- amorphous InGaZnO4, Sn on In's site: DFT-HSE06 (remark: this method missed its lab check; a learned potential made the glass; only 3 of 6 sites gave a value) standard deviation over sites of the vertical level above valence band (charge 0 to +1) 0.77 eV